## La₅Ag₂In (space group I4/mcm), neutral V_La defect (14-fold site), 32-atom cell, from the pure elements
PET-OMat-S (machine-learned potential) results
E_f: 1.06 eV

## YSb3S6 (space group P21/m), holes
HSE06 + spin-orbit coupling results
thermopower at 600 K for a doping level of 1e+18 cm⁻³: 614 μV/K
thermopower at 600 K for a doping level of 1e+19 cm⁻³: 415 μV/K
thermopower at 600 K for a doping level of 1e+20 cm⁻³: 218 μV/K
thermopower at 600 K for a doping level of 1e+21 cm⁻³: 43 μV/K